According to r2SCAN meta-GGA, Ga₃AlN₃As (space group P3m1) has a cell volume V (Z = 1) of 109.4 Å³.
At the vdW-DF-cx level, gamma-TiCu (space group P4/nmm) shows a volume of the conventional unit cell (Z = 2) of 55.55 Å³.
According to vdW-DF-cx, AuNi₂In (space group F222) has a volume of the unit cell of 230.0 Å³, a number of atoms in the cell of 16 and a volume per atom of 14.38 Å³.
According to MACE-MPA-0 (machine-learned potential), Co₂HfGa (space group P4/mmm) has a unit cell volume of 54.58 Å³ and a number of atoms in the cell of 4.
At the PET-OMat-S (machine-learned potential) level, K₅AgTe₃ (space group P-62m) shows a unit-cell volume of 404.9 Å³ and a number of formula units Z of 1.
According to r2SCAN+rVV10, Pb7Hf3O20 (space group Cmmm) has a cell volume V of 809.4 Å³ and a number of formula units Z of 2.
At the GGA-PBEsol level, GdCo₂Ge₂ (space group I4/mmm) shows a unit cell volume of 154.1 Å³, a number of atoms in the cell of 10 and a volume per atom of 15.41 Å³.
According to GGA-PBEsol, Ti3ZrBi2P2 (space group P3m1) has a unit cell volume (8 atoms) of 152.1 Å³.
At the r2SCAN meta-GGA level, Tl5Ir3O14 (space group R-3m) shows a unit cell volume (hexagonal axes) of 840.8 Å³ and a number of formula units Z of 3.
According to HSE06 hybrid DFT, Mg2SnS4 (space group I-42m) has a volume of the conventional unit cell (Z = 2) of 357.6 Å³.
At the r2SCAN meta-GGA level, RaSrBr4 (space group R-3m) shows a conventional cell volume (hexagonal axes, 18 atoms) of 674.8 Å³ and a volume per atom of 37.49 Å³.
According to GGA-PBEsol, C15 LaRh₂ (space group Fd-3m) has a volume of the unit cell (Z = 8) of 435.2 Å³ and a volume per atom of 18.13 Å³.